First-principles data

formula	symmetry	system	theory	ΔE$_{ads}$(H$_2$O) at a metal/metalloid cation site [eV]	ΔE$_{ads}$(NH$_3$) at a metal/metalloid cation site [eV]	relative energy of adsorption ΔE$_{ad}$(H$_2$O) − ΔE$_{ad}$(NH$_3$) at a surface metal or metalloid ion [eV]
Hf$_3$MoO$_9$(100) surface	P-1, No. 2	on: cation	r²SCAN	-1.64	-1.78	0.14